Computed values

formula & symmetry & system & method & result \\
\hline
Ag4Br3Cl & Amm2 & - & LDA & electron effective mass m* 0.19 m_0 \\
orthorhombic IrNi$_3$Pd$_2$ & Amm2, orthorhombic & - & r2SCAN & density of electronic states g(E) within roughly 0.4 eV on either side of the Fermi level 1.115 states/eV per atom; DOS spin polarization near E$_F$ -48.84 %; max. atomic spin moment m$_s$ 1.010 μB; mixing enthalpy with respect to Amm2 IrNi$_5$ and Amm2 IrPd$_5$ 48.51 meV per atom \\
Pd2RhTe6 & C2/m & - & r²SCAN+rVV10 & CIE L* 81; colour parameter a* 1; CIELAB b* 2; CIELAB chroma C* 2 \\
hexagonal Zr$_4$PN$_2$S & P-6m2, hexagonal & - & r2SCAN & reflectance at a wavelength of 450 nm 56 %; reflectance at a wavelength of 550 nm 52 %; reflectance at a wavelength of 633 nm 58 %; reflectance at a wavelength of 650 nm 59 % \\
cubic ordered Zr$_{0.75}$Ti$_{0.25}$O$_2$ & P-43m, cubic & under 5 GPa pressure & r²SCAN+rVV10 & cell volume per atom 10.6 Å³/atom \\
orthorhombic Cu$_3$NbTe$_2$S$_2$ & Cmm2, orthorhombic & - & r2SCAN & B$_0$ 40 GPa \\
MnSb2O4 & P42/mbc & - & HSE06 & ε$_∞$ 4.22; real part of the refractive index 2.05; birefringence 0.079; sub-gap reflectivity R 0.119; electronic polarisability 14.2 Å³ per formula unit \\
triclinic C$_{16}$H$_{22}$Cl$_2$N$_2$O$_6$PdS$_2$ & P-1, triclinic & - & r²SCAN+rVV10 & electron effective mass m* 27.00 m_0 \\
Ti2FeGe2 & P4/mbm & - & r2SCAN & rigidity modulus 88.1 GPa; elastic modulus 219 GPa; Poisson's ratio 0.24; density ρ 6.56 g/cm3; bulk modulus B 140 GPa; universal elastic anisotropy (A$_U$) 0.54 \\
rhombohedral RbLuSe$_2$ & R-3m, rhombohedral & - & PBEsol & C$_{33}$ 75.26 GPa; C$_{44}$ 26.40 GPa; Hill-averaged Poisson ratio 0.240; longitudinal sound velocity v$_l$ (polycrystalline) 3.508 km/s; polycrystalline transverse sound velocity 2.053 km/s; Θ$_D$ (elastic) 221.7 K \\
orthorhombic YInGe & Cmcm, orthorhombic & - & r2SCAN & reflectance at a wavelength of 450 nm 58 %; reflectance at a wavelength of 550 nm 58 %; reflectance at a wavelength of 633 nm 60 %; reflectance at a wavelength of 650 nm 59 % \\
rhombohedral SrZrCl$_6$ & R-3, rhombohedral & - & r²SCAN+rVV10 & mean atoms-in-molecules (AIM) basin volume for Sr 19.2 Å³; mean atoms-in-molecules (AIM) basin volume for Zr 11.6 Å³; mean atoms-in-molecules (AIM) basin volume for Cl 32.1 Å³ \\
Ca3SnTe4 & P4/mmm & - & HSE06 + SOC & S$_a$ (undoped, 600 K) 91 uV/K; S$_a$ (undoped, 900 K) 40 uV/K \\
monoclinic Mn$_2$TiS$_4$ & Cm, monoclinic & - & r2SCAN & degree of spin polarisation at the Fermi energy 96 % \\
monoclinic Sr$_2$SnH$_8$ & C2/m, monoclinic & - & G0W0+BSE & binding energy of the lowest zero-momentum exciton 0.701 eV; n at 589 nm including e–h interaction 2.028 \\
Co3Cu3Sb2 & Amm2 & - & PBEsol & cell volume per atom 13.0 Å³/atom \\